monoclinic Ca$_{2}$AlF$_{8}$ (C2/m), (100) face, thickness t = 13.1 Å
functional: HISS
remark: doubtful: it includes the strain energy of another functional's geometry
surface energy per unit area: 0.6 J m-2

cubic NaTl$_{2}$AlF$_{6}$ (Fm$\bar{3}$m), (110) face, thickness t = 5.9 Å
functional: LDA
remark: doubtful: it includes the strain energy of another functional's geometry
surface energy per unit area: 0.5 J m-2

Th3P4-type Th$_{3}$As$_{4}$, (100) face
functional: r2SCAN+rVV10
surface energy per unit area: 1.4 J m-2

orthorhombic Sc$_{2}$Au (Pnma), (001) face
functional: r2SCAN
surface energy per unit area: 1.5 J m-2

rhombohedral CdInSbS (R3m), (11$\bar{2}$0) face, outermost layer CdInSbS, subsurface CdInSbS
functional: r2SCAN+rVV10
surface energy per unit area: 0.4 J m-2

orthorhombic Hf$_{3}$N$_{4}$ (Cmcm), (023) face
functional: r2SCAN
surface energy per unit area: 1.7 J m-2

Sr5O4 (I4/m), (100) surface, 8.2 Å film
functional: r2SCAN+D3(BJ)-ATM
surface energy per unit area: 0.8 J m-2

orthorhombic LiY$_{6}$Ni$_{2}$ (Immm), (110) face, spin-unpolarized
functional: PBEsol
surface energy per unit area: 0.9 J m-2